DFT results

Task: estimate the r2SCAN+U result for dolomite-type MgSn(BO3)2.
Answer: energy cost of the most favourable interchange of two atoms of different species 1.79 eV

Task: estimate the DFT-r2SCAN result for MnFeSi in P-62m (elements: metals).
Answer: energy cost of the most favourable interchange of two atoms of different species 0.38 eV

Q: What does r2SCAN+rVV10 give for TaCu3Po4 in P-43m (elements: metals)?
A: The energy cost of the most favourable interchange of two atoms of different species is 2.76 eV.

Q: What does DFT-r2SCAN give for MgCoSi2 in Cmcm (elements: metals)?
A: The energy cost of the most favourable interchange of two atoms of different species is 1.29 eV.

Task: estimate the r2SCAN+rVV10 result for Sr4Bi3 in I-43d.
Answer: energy cost of the most favourable interchange of two atoms of different species 1.75 eV

Task: estimate the DFT-r2SCAN result for Ba2AgTe4 in P-4m2.
Answer: energy cost of the most favourable interchange of two atoms of different species 1.74 eV

Q: What does DFT-r2SCAN give for Si2Te in Pmmn (elements: metals)?
A: The energy cost of the most favourable interchange of two atoms of different species is 1.87 eV.

Task: estimate the DFT-r2SCAN result for MgRe2N4 in Pnnm (elements: metals).
Answer: energy cost of the most favourable interchange of two atoms of different species 7.44 eV

Task: estimate the DFT-r2SCAN result for Tb3NiSi2 in Pnma.
Answer: energy cost of the most favourable interchange of two atoms of different species 1.27 eV